DFT results

| crystal | symmetry | case | theory | remark | result |
|---|---|---|---|---|---|
| GePN3 | Cc | temperature: 300 | Boltzmann equation in r2SCAN | - | r2SCAN direction-averaged lattice thermal conductivity κL at 300 K 51.6 W m⁻¹ K⁻¹; r2SCAN BTE phonon thermal conductivity κph in the direction of poorest heat conduction at 300 K 43.23 W m⁻¹ K⁻¹; lattice thermal conductivity anisotropy ratio κ_max/κ_min at 300 K (BTE, r2SCAN) 1.38; mean phonon Γ/ω at 300 K (r2SCAN BTE) 0.53 %; coherence fraction κC/(κP + κC) at 300 K from r2SCAN BTE calculations 0.18 % |
| V2SiO5 | P-1 | temperature: 300 | Boltzmann equation in r2SCAN | without scattering by spins | r2SCAN direction-averaged lattice thermal conductivity κL at 300 K 13.31 W m⁻¹ K⁻¹; r2SCAN BTE phonon thermal conductivity κph in the direction of poorest heat conduction at 300 K 12.14 W m⁻¹ K⁻¹; lattice thermal conductivity anisotropy ratio κ_max/κ_min at 300 K (BTE, r2SCAN) 1.21 |